First-principles data

We ran r2SCAN + spin-orbit coupling on Mn₂CrB₄ in Immm and found that its anisotropy constant K is 0.71 MJ/m³, its magnetocrystalline anisotropy energy is 0.084 meV per magnetic atom, its μ₀H_K is 2.5 T, its dimensionless magnetic hardness (κ) is 1.33, its theoretical (BH)_max is 100 kJ/m³ and its spin magnetization is 0.71 T.

We ran r2SCAN + spin-orbit coupling on Ni₁₄La₃Ca in R3m and found that its anisotropy constant K is 0.051 MJ/m³, its magnetocrystalline anisotropy energy is 0.0082 meV per magnetic atom and its spin magnetization is 0.15 T.